Computed values

1. tetragonal YbSn (#123), (001) surface plane, top layer Yb, then Sn: r2SCAN work function φ 3.55 eV
2. LaIr2B2C (I4/mmm), (100) surface, 7.7 Å film: v2-sregTM work function φ 4.14 eV
3. Ba4Mg5La (P4/mmm), (110) surface, 5.9 Å film: PBEsol work function φ 2.69 eV
4. hexagonal Ti2Sn (#194), (0001) surface plane, top layer TiSn, then Ti: r2SCAN work function φ 4.25 eV
5. tetragonal Fe8Si (#139), (332) surface plane: r2SCAN work function φ 3.83 eV
6. tetragonal CoB (#141), (110) surface plane, 6.2 Å film: PBEsol work function φ 5.38 eV
7. Zr4Cr4Si7 (I4/mmm), (110) surface, ending in 0.5 Si (out of 3 Si) over half a plane of Cr, 2.5 Si (out of 3 Si) and 2 Si: r2SCAN work function φ 4.64 eV
8. Pr3Rh7Pd2 (R-3m), (0001) surface: r2SCAN work function φ 2.59 eV